Simulation summary

Q: What does DFT-r2SCAN give for Hf2NiGe (No. 11)?
A: The unit-cell volume is 138.4 Å³ and the number of atoms in the cell is 8.

Q: What does OFR2 give for Nb5Zn (No. 189)?
A: The unit-cell volume (Z = 1) is 104.5 Å³.

Q: What does DFT-r2SCAN give for La3Ni2Ga3 (No. 12)?
A: The unit-cell volume (16 atoms) is 356.6 Å³.

Task: estimate the DFT-HSE06 result for V2CuC (No. 160).
Answer: unit-cell volume (hexagonal axes, Z = 3) 136.1 Å³